crystal  symmetry  method  bulk modulus B$_0$ [GPa]
ordered AlP$_{0.25}$As$_{0.75}$  P3m1  PET-OMat-S (machine-learned potential)  68
In$_2$Ga$_2$PAs$_3$  F-43m  PBEsol  63
CsNaSr$_6$Nb$_{16}$O$_{32}$  Pm  r2SCAN  145
Rh$_2$PdIn$_3$  P4/mmm  r2SCAN  157